Sr-Zn-Al-Sn compound Sr$_2$Zn$_3$AlSn$_4$ (space group P$\bar{4}$m2) by DFT (r2SCAN) => Sn 5p orbital occupancy per atom 3.6, centre of gravity of the occupied Sn 5p states with respect to the Fermi energy -3.06 eV
K$_2$Tl$_2$P$_2$S$_6$ (space group C2/m) by r2SCAN+rVV10 => S 3p orbital occupancy per atom 4.7, band center ε_3p − E$_{VBM}$ of occupied S states -2.03 eV
Y$_5$Si$_3$N$_9$ (space group Cmce) by DFT (r2SCAN) => Y 4d orbital occupancy per atom 1.4, band center ε_4d − E$_{VBM}$ of occupied Y states -2.86 eV, Si 3p orbital occupancy per atom 1.1, band center ε_3p − E$_{VBM}$ of occupied Si states -4.91 eV, N 2p orbital occupancy per atom 4.4, band center ε_2p − E$_{VBM}$ of occupied N states -2.78 eV
Mn$_4$Sb$_3$Te (space group P$\bar{6}$m2) by DFT (r2SCAN) => Mn 3d orbital occupancy per atom 5.5, centre of gravity of the occupied Mn 3d states with respect to the Fermi energy -3.61 eV, Sb 5s orbital occupancy per atom 1.8, centre of gravity of the occupied Sb 5s states with respect to the Fermi energy -9.71 eV, Sb 5p orbital occupancy per atom 3.9, centre of gravity of the occupied Sb 5p states with respect to the Fermi energy -3.19 eV
Y3Au3Bi4 (space group I-43d) by r2SCAN+rVV10 => Bi 6p orbital occupancy per atom 3.7, band center ε_6p − E$_{VBM}$ of occupied Bi states -2.65 eV
Fr$_3$(B$_{12}$H$_{12}$)Cl (space group R$\bar{3}$m) by DFT (r2SCAN) => B 2p orbital occupancy per atom 2.4, H 1s orbital occupancy per atom 1.0, band center ε_1s − E$_{VBM}$ of occupied H states -2.87 eV, Cl 3p orbital occupancy per atom 5.8, band center ε_3p − E$_{VBM}$ of occupied Cl states -0.20 eV
rubidium nickel telluride (Rb$_2$Ni$_3$Te$_4$) (space group Fmmm) by r2SCAN+rVV10 => Rb 4p orbital occupancy per atom 6.0, band center ε_4p − E$_{VBM}$ of occupied Rb states -12.19 eV, Ni 3d orbital occupancy per atom 9.0, band center ε_3d − E$_{VBM}$ of occupied Ni states -1.65 eV, Te 5s orbital occupancy per atom 1.8, band center ε_5s − E$_{VBM}$ of occupied Te states -11.71 eV
La$_5$C$_2$Br$_9$ (space group Pnma) by r2SCAN+rVV10 => La 5d orbital occupancy per atom 1.7, La 4f orbital occupancy per atom 0.2, band center ε_4f − E$_{VBM}$ of occupied La states -2.18 eV, C 2p orbital occupancy per atom 3.0, band center ε_2p − E$_{VBM}$ of occupied C states -2.50 eV, Br 4p orbital occupancy per atom 5.4
KTbP$_4$O$_{12}$ (space group P2$_1$) by DFT (r2SCAN) => O 2p orbital occupancy per atom 5.0, band center ε_2p − E$_{VBM}$ of occupied O states -2.88 eV
BiCdO2At (space group P21/m) by r2SCAN+rVV10 => O 2p orbital occupancy per atom 5.1, band center ε_2p − E$_{VBM}$ of occupied O states -3.02 eV, At 6p orbital occupancy per atom 5.5, band center ε_6p − E$_{VBM}$ of occupied At states -1.53 eV
sodium vanadium oxide (NaV$_3$O$_6$) (space group P$\bar{1}$) by r2SCAN+U => V 3d orbital occupancy per atom 3.0, band center ε_3d − E$_{VBM}$ of occupied V states -3.59 eV, O 2p orbital occupancy per atom 4.9, band center ε_2p − E$_{VBM}$ of occupied O states -4.47 eV
ordered Ti$_2$In$_{2.5}$Al$_{0.5}$ (space group P4/m) by DFT (r2SCAN) => Al 3p orbital occupancy per atom 2.4, centre of gravity of the occupied Al 3p states with respect to the Fermi energy -3.28 eV
W-Ni-Ir compound WNi$_6$Ir (space group Fmmm) by DFT (r2SCAN) => W 5d orbital occupancy per atom 5.0, centre of gravity of the occupied W 5d states with respect to the Fermi energy -3.82 eV, Ni 3d orbital occupancy per atom 8.8, centre of gravity of the occupied Ni 3d states with respect to the Fermi energy -2.04 eV, Ir 5d orbital occupancy per atom 8.0, centre of gravity of the occupied Ir 5d states with respect to the Fermi energy -3.92 eV
BaZn(BO$_3$)F (space group P$\bar{6}$) by DFT (r2SCAN) => Ba 5p orbital occupancy per atom 5.9, band center ε_5p − E$_{VBM}$ of occupied Ba states -10.62 eV, Zn 3d orbital occupancy per atom 9.9, band center ε_3d − E$_{VBM}$ of occupied Zn states -4.05 eV, B 2p orbital occupancy per atom 1.1, band center ε_2p − E$_{VBM}$ of occupied B states -4.09 eV
Sr-Au-In compound Sr$_3$Au$_2$In$_7$ (space group R$\bar{3}$m) by DFT (r2SCAN) => Au 5d orbital occupancy per atom 9.7, centre of gravity of the occupied Au 5d states with respect to the Fermi energy -4.79 eV, In 5s orbital occupancy per atom 1.2, centre of gravity of the occupied In 5s states with respect to the Fermi energy -5.47 eV, In 5p orbital occupancy per atom 2.4, centre of gravity of the occupied In 5p states with respect to the Fermi energy -2.81 eV
Hf3Zn7Al2 (space group R-3m) by DFT (r2SCAN) => Hf 5d orbital occupancy per atom 3.6, centre of gravity of the occupied Hf 5d states with respect to the Fermi energy -1.72 eV, Zn 3d orbital occupancy per atom 9.9, centre of gravity of the occupied Zn 3d states with respect to the Fermi energy -7.67 eV, Al 3p orbital occupancy per atom 3.0, centre of gravity of the occupied Al 3p states with respect to the Fermi energy -3.92 eV